| crystal | symmetry | theory | result |
|---|---|---|---|
| Zn2PtAg | P4/mmm | PBEsol | volume of the conventional unit cell 57.93 Å³; number of formula units Z 1 |
| InGa3Al3Sb7 | R3m | r2SCAN | cell volume V (hexagonal axes) 1259 Å³; number of formula units Z 3; volume per atom 29.99 Å³ |
| Li2AuBi | F-43m | PBE+D3(BJ) | conventional cell volume (Z = 4) 296.0 Å³ |
| NbSi5C6 | P3m1 | r²SCAN+SOC | unit-cell volume 131.8 Å³; number of atoms in the cell 12 |
| lithium iodide (LiI) | Fm-3m | LDA | cell volume V 195.8 Å³; number of atoms in the cell 8; volume per atom 24.48 Å³ |
| Ta3Nb5N8 | Imm2 | PBE | conventional cell volume 343.5 Å³; number of formula units Z 2 |
| Ti3C2P | P63/mmc | N12 | conventional cell volume (Z = 2) 133.3 Å³ |
| Ge3SnTe4 | R-3m | MACE-MPA-0 (machine-learned potential) | volume of the unit cell (hexagonal axes) 681.6 Å³; number of formula units Z 3 |
| CdZn2Se3 | P3m1 | PET-OMAD-S (machine-learned potential) | unit-cell volume 145.3 Å³; number of atoms in the cell 6 |
| GeBiSbSe4 | R3m | LDA | cell volume V (hexagonal axes) 496.1 Å³; number of atoms in the cell 21 |
| inverse Heusler Ti2FeGa | - | mBEEF | conventional cell volume (Z = 4) 220.4 Å³ |
| Ta2W2Mo | Fmm2 | EAM (force field) | volume of the conventional unit cell (20 atoms) 331.6 Å³ |